{"compound": "CuAu-I ordered InGaAs2", "system": "tellurium–hydrogen complex (Te_As–H_i), long-range-ordered alloy", "method": "hybrid DFT (HSE06)", "remark": "the host may rearrange around Te_As–H_i(0)", "magnetic moment (q = 0) [Bohr magnetons]": 0}